compound	symmetry	method	theoretical band gap [eV]
Nb3Cu2Al	P4/mmm	LDA	0.00